Computed values

## LiLa3Y3Al3Se14 (P1)
Meep, on r2SCAN+rVV10 with the gap of HSE06 results
flat-lens zone efficiency at λ = 532 nm: 75 %